First-principles data

orthorhombic Mo2WTaP4 [Fmm2, no. 42] was studied in LDA, where its unit cell volume equals 458.6 Å³, its number of formula units Z equals 4 and its volume per atom equals 14.33 Å³.

Within TM, tetragonal Zr2Ge [I4/mcm, no. 140] is found to have a unit cell volume of 236.4 Å³ and a number of atoms in the cell of 12.

Within r2SCAN, CrTiSi3C5 [P3m1] is found to have a unit cell volume of 111.0 Å³ and a number of atoms in the cell of 10.

CaNiIn4 [Cmcm] was studied in r2SCAN, where its volume of the unit cell (24 atoms) equals 537.1 Å³.

Within r²SCAN+U, triclinic Fe11O12 [P-1, no. 2] is found to have a unit cell volume (Z = 1) of 237.6 Å³.

Within HSE06, tetragonal GaIn2P3 [P-4m2, no. 115] is found to have a volume of the unit cell (12 atoms) of 286.1 Å³.

triclinic VCaC [P-1, no. 2] was studied in r2SCAN, where its unit cell volume equals 1002 Å³, its number of atoms in the cell equals 48 and its volume per atom equals 20.87 Å³.

Within SevenNet-l3i5 (machine-learned potential), IrAl5 [I4/mcm] is found to have a unit cell volume (24 atoms) of 400.4 Å³.

Within HSE06, orthorhombic FeCsO2 [Ima2, no. 46] is found to have a unit cell volume of 297.6 Å³ and a number of formula units Z of 4.

cubic AuLi2Sb [F-43m, no. 216] was studied in r2SCAN, where its unit cell volume (16 atoms) equals 280.3 Å³.

Within r2SCAN, ZrIrCuSn [F-43m] is found to have a unit cell volume of 270.6 Å³, a number of formula units Z of 4 and a volume per atom of 16.91 Å³.

trigonal Al3CuPt [P-3m1, no. 164] was studied in r2SCAN, where its unit cell volume (Z = 2) equals 155.1 Å³.

orthorhombic ordered SrHf0.5Ti0.5O3 [Pmm2, no. 25] was studied in PBEsol (remark: doubtful), where its unit cell volume (10 atoms) equals 130.4 Å³.

monoclinic CaScO4B [P2_1/m, no. 11] was studied in r2SCAN, where its volume of the conventional unit cell (Z = 2) equals 161.4 Å³.

orthorhombic IrTl3F6 [Immm, no. 71] was studied in r2SCAN, where its cell volume V (Z = 2) equals 393.4 Å³.

Within PBEsol, cubic Nb4GaS8 [F-43m, no. 216] is found to have a unit cell volume of 975.5 Å³ and a number of atoms in the cell of 52.

trigonal Ga2InAs3 [P3m1, no. 156] was studied in SevenNet-0 (machine-learned potential), where its unit cell volume equals 154.4 Å³, its number of atoms in the cell equals 6 and its volume per atom equals 25.73 Å³.

Within PET-MAD-S 1.6 (machine-learned potential), tetragonal Ge5S2SeTe2 [I4mm, no. 107] is found to have a unit cell volume of 480.5 Å³ and a number of formula units Z of 2.

Within r²SCAN+rVV10, tetragonal AlGaZnTe4 [I-4, no. 82] is found to have a volume of the unit cell of 423.9 Å³ and a number of atoms in the cell of 14.

Within r²SCAN+rVV10, simple cubic bismuth is found to have a volume of the conventional unit cell of 34.03 Å³, a number of atoms in the cell of 1 and a volume per atom of 34.03 Å³.

Ta2V2CN [Cm] was studied in r2SCAN, where its unit cell volume equals 146.3 Å³ and its number of atoms in the cell equals 12.

Within HSEsol, TiSn2O4 [P42/mbc] is found to have a volume of the conventional unit cell (Z = 4) of 417.8 Å³.

orthorhombic ordered Mg0.25Zn0.75Se [Pmm2, no. 25] was studied in PBE, where its volume of the unit cell (8 atoms) equals 195.5 Å³.

Within PBEsol, Sc3ZnAl2 [P4/mmm] is found to have a unit cell volume (Z = 1) of 111.1 Å³.